First-principles data

When Vac_Ti in titanium palladium aluminum antimonide (Ti₂Pd₂AlSb) in I4̄2d is calculated with HSE06, the transition level ε(4-/3-) measured from the VBM is 0.71 eV and the transition level ε(4-/3-) measured down from the CBM is 0.16 eV.
We ran HSE06 on Ni_Si in a-Hf₂Si₂N₂O₅ (averaged over sites) (remark: this method failed its lab check in oxides; a learned potential made the glass) and found that its transition level ε(2-/-) measured from the VBM is 1.72 eV and its transition level ε(2-/-) measured down from the CBM is 2.67 eV.
We ran HSE06 on O_Sb in Sn₂Cd₂SbP₃ in C2 (remark: further charges may be stable) and found that its transition level ε(-/+) measured from the VBM is 0.76 eV and its transition level ε(-/+) measured down from the CBM is 0.04 eV.
We ran r2SCAN with HSE06 band edges on Asᵢ in B₂AsP in P4̄m2 and found that its transition level ε(0/+) measured from the VBM is 0.25 eV, its donor ionization energy (0/+) is 1.55 eV, its acceptor ionization energy (-/0) is 1.04 eV and its transition level ε(-/0) measured down from the CBM is 0.76 eV.
We ran r²SCAN on Mg on Zn's site next to a vacancy of Ga in InGaZnO4 in P2/m (an ordered alloy) (remark: the host may rearrange around Mg_Zn–v_Ga(0)) and found that its transition level ε(3-/0) measured from the VBM is 0.68 eV.
When Au_Si in a-SiO₂ (averaged over sites) is calculated with HSE06 (remark: this method failed its lab check; a learned potential made the glass; HSE06 spreads holes too much in silica), the acceptor ionization energy (-/0) is 2.29 eV, the transition level ε(-/0) measured down from the CBM is 5.20 eV, the transition level ε(2-/-) measured from the VBM is 5.67 eV and the transition level ε(2-/-) measured down from the CBM is 1.83 eV.
When Vac_In in indium sulfide (InS) in R3m (Wyckoff position 3a (0, 0, 0)) is calculated with r2SCAN+rVV10 with HSE06 band edges (remark: further charges may be stable), the acceptor ionization energy (-/0) is 0.07 eV and the transition level ε(-/0) measured down from the CBM is 1.59 eV.
We ran HSE06 on the (Ge_Al + Li_Al) complex in aluminum nitride (AlN) and found that its transition level ε(0/+) measured from the VBM is 0.65 eV, its donor ionization energy (0/+) is 4.95 eV, its acceptor ionization energy (-/0) is 1.35 eV and its transition level ε(-/0) measured down from the CBM is 4.25 eV.